compound; space group; system; functional; remark; ρ0λ along c [10⁻¹⁶ Ω m²]
Sc2SeP; R-3m; -; DFT-PBEsol; doubtful; 22.98
Mg5In; P4/mmm; -; DFT-r2SCAN; -; 10.61
CuIr3Y2; R-3m; -; DFT-r2SCAN; -; 12.50
V2HfC2N; P3m1; at the lattice parameters of HfTi2C2N; DFT-r2SCAN; -; 42.83
AlIn2P2As; P-3m1; -; DFT-r2SCAN; -; 16.24